Calculated properties

With DFT (r2SCAN), we obtain for La2Cu2Sn (P4/mbm) a cell volume V of 238.4 Å³ and a number of atoms in the cell of 10.

With DFT (r2SCAN), we obtain for CuAu-ordered InGaP2 (P-4m2) a cell volume V of 91.47 Å³ and a number of formula units Z of 1.